Simulation summary

Calculations on monoclinic Ga₃In₃Sb₂P₄ (Cm) with CHGNet 0.3.0+D3(BJ) (machine-learned potential) (remark: without LO-TO splitting) yield a highest phonon wavenumber at q = 0 (without LO–TO splitting) of 272 cm-1.
Calculations on monoclinic Bi₃Y₃La₃Te₂Se (Cm) (at 3 GPa) with GGA-PBEsol (remark: without LO-TO splitting) yield a highest phonon wavenumber at q = 0 (without LO–TO splitting) of 177 cm-1.
Calculations on stibnite (Sb₂S₃) (+2% uniaxial strain along [001], other dimensions held) with rVV10 (remark: without LO-TO splitting) yield a highest phonon wavenumber at q = 0 (without LO–TO splitting) of 314 cm-1.
Calculations on orthorhombic Pt₃Ta₂S₈ (Pbam) with r²SCAN (remark: without LO-TO splitting) yield a highest phonon wavenumber at q = 0 (without LO–TO splitting) of 408 cm-1.
Calculations on L12 Ni₃Au with r²SCAN (remark: without LO-TO splitting) yield a highest phonon wavenumber at q = 0 (without LO–TO splitting) of 239 cm-1.
With r2SCAN+U, we obtain for triclinic Rb₇GdFe₆O₃₄P₈ (P1̄) (remark: without LO-TO splitting) a highest phonon wavenumber at q = 0 (without LO–TO splitting) of 1162 cm-1.
Calculations on tetragonal AgY₅Se₈ (I4̄) with PET-MAD-S 1.6 (machine-learned potential) (remark: without LO-TO splitting) yield a highest phonon wavenumber at q = 0 (without LO–TO splitting) of 193 cm-1.
Calculations on monoclinic CoMgSr₃O₆ (C2/c) with r2SCAN+U (remark: without LO-TO splitting) yield a highest phonon wavenumber at q = 0 (without LO–TO splitting) of 608 cm-1.
With r2SCAN+U, we obtain for monoclinic MnAsO₄ (P2₁/c) (remark: without LO-TO splitting) a highest phonon wavenumber at q = 0 (without LO–TO splitting) of 913 cm-1.
Calculations on ZnVO(PO4) (C2/c) with r2SCAN+U (remark: without LO-TO splitting) yield a highest phonon wavenumber at q = 0 (without LO–TO splitting) of 1089 cm-1.
With r2SCAN+rVV10, we obtain for α-BeCl₂ (Ibam) (remark: without LO-TO splitting) a highest phonon wavenumber at q = 0 (without LO–TO splitting) of 694 cm-1.
With MACE-MPA-0 (machine-learned potential), we obtain for tetragonal SnAu₂Ag₂Sb (P4mm) (remark: without LO-TO splitting) a highest phonon wavenumber at q = 0 (without LO–TO splitting) of 120 cm-1.